Simulation summary

r²SCAN+rVV10 run on Ba3Si2P4 (C2/c), at 600 K finished: lattice thermal conductivity = 0.69 W/mK, lattice thermal conductivity without isotope scattering = 0.70 W/mK, lattice contribution to the thermal conductivity with 100 nm grains = 0.59 W/mK, phonon thermal diffusivity = 0.49 mm²/s, ρc_v = 1.43 MJ/(m³ K), heat-capacity-weighted anharmonic linewidth (% of frequency) = 4.5
HSE06 + spin-orbit coupling run on orthorhombic In2GeS4 (Pnma), holes finished: thermopower at 300 K for a doping level of 1e+18 cm⁻³ = 496 μV K⁻¹, thermopower at 300 K for a doping level of 1e+19 cm⁻³ = 302 μV K⁻¹, thermopower at 300 K for a doping level of 1e+20 cm⁻³ = 141 μV K⁻¹, thermopower at 300 K for a doping level of 1e+21 cm⁻³ = 32 μV K⁻¹
r²SCAN run on orthorhombic RuCu4Zn5 (Pmmm) finished: volume = 12.7 A^3/atom
r²SCAN with HSE06 band edges run on chalcopyrite BeSnP2, P(i) center finished: E_ZPL (hole capture, initial charge -1) = 0.99 eV, lattice reorganization energy λ (h⁺ capture, initial q = -1) = 0.23 eV, mean phonon energy E_ph for capture of a hole by the -1 charge state = 36 meV, lower bound on the HR factor for hole capture at charge -1 = 6.5, classical barrier for nonradiative hole capture in charge state -1 = 0.63 eV, photoluminescence peak energy for radiative recombination of a valence-band hole with the defect in charge state -1 = 0.76 eV
r²SCAN+rVV10 run on rhombohedral Ag6RuCl12 (R-3) finished: V_zz at the Ag nucleus = -3.93 ×10²¹ V/m², η_Q(Ag) = 0.61, V_zz at the Ru nucleus = 2.93 ×10²¹ V/m², η_Q(Ru) = 0.00, Ru quadrupolar coupling magnitude = 32.6 MHz, highest ν_NQR(Ru) = 9.79 MHz
r²SCAN + spin-orbit coupling run on LaCoNi4 (Cmmm) finished: total spin magnetisation (μ₀M_spin) = 0.43 T
r²SCAN+rVV10 run on C26H22N4O6 (P-1) finished: n(N 2p) per atom summed over filled states = 3.4, centre of gravity of the occupied N 2p states with respect to the top of the valence band = -4.88 eV
r²SCAN+rVV10 with HSE06 band edges run on InGa3As4 (P-43m), In vacancy (remark: further charges may be stable) finished: zero-phonon line for electron capture in charge state -1 = 0.56 eV, d_FC (electron capture, initial charge state -1) = 0.20 eV, mean phonon energy of the q → q − 1 electron-capture transition with q = -1 = 16 meV, lower bound on the HR factor for electron capture at charge -1 = 12.2, classical nonradiative multiphonon (NMP) barrier for electron capture in charge state -1 = 0.17 eV, PL peak position for radiative electron capture by the -1 charge state = 0.36 eV
r²SCAN run on monoclinic V4GaAl3 (C2/m) finished: maximum local spin magnetic moment μ_spin within a sphere = 1.53 μB
r²SCAN shifted to the HSE06 gap run on orthorhombic Ta2NbO7F (Cmmm) finished: direct-transition absorption onset at α = 1 × 10⁴ cm⁻¹ = 4.03 eV, theoretical absorption onset energy minus bandgap = 0.82 eV, direct-transition absorption onset at α = 10 × 10⁴ cm⁻¹ = 4.28 eV, direct contribution to the absorption coefficient at 589 nm = 0.00 per μm, ideal solar cell efficiency for a 0.5 μm thick absorber with direct absorption only = 0.0 %
PET-OMAD-S (machine-learned potential) run on Cs2InCl5 (I4mm) finished: formation energy per atom = -1.65 eV atom⁻¹
r²SCAN+rVV10 run on 2H-tungsten telluride finished: volume = 26.5 A^3/atom